Task: estimate the Boltzmann equation in r2SCAN result for Ag2BeSnTe4 (I-4) (temperature: 300).
Answer: r²SCAN-calculated mean κph at room temperature 1.76 W m⁻¹ K⁻¹, minimum over directions of the lattice thermal conductivity κl at room temperature from r2SCAN Boltzmann transport 1.67 W m⁻¹ K⁻¹, lattice thermal conductivity anisotropy ratio κ_max/κ_min at room temperature (BTE, r2SCAN) 1.08, mean relative phonon linewidth at room temperature (BTE, r2SCAN) 2.94 % and off-diagonal fraction κOD/κL at room temperature (BTE, r2SCAN) 4.25 %